Ni3Fe3Sb4 (Cm) by r2SCAN+rVV10 → energy of formation -0.15 eV/atom
InZr2Sc (P4/mmm) by r2SCAN → shear modulus 41 GPa, Young's modulus 106 GPa
AuPrSb2 (P4/nmm) by r2SCAN → quadrupole coupling of ¹²¹Sb 15.96 mm/s
Zr2BS (P63/mmc) by r2SCAN → resistivity at 300 K of a square wire 8 nm wide in r2SCAN 30.0 μΩ cm